DFT results

We ran r2SCAN+rVV10 on a lithium(100)/RuGe(100) junction (remark: this method failed a lab check: work of separation) and found that its work of separation (WoS) is 2.23 J m-2.

We ran r2SCAN+rVV10 on Ge3MoN4 (space group P-1) and found that its calculated bandgap energy is 0.0 eV.

We ran PET-OMAD-S (machine-learned potential) on SrIn (space group P6_3/mmc, hexagonal) and found that its bulk modulus K is 21 GPa.

When Sr3MgZn (space group Cmcm) is calculated with r2SCAN meta-GGA, the elastic modulus c44 is 13.6 GPa, the elastic modulus c55 is 10.9 GPa and the elastic modulus c66 is 13.4 GPa.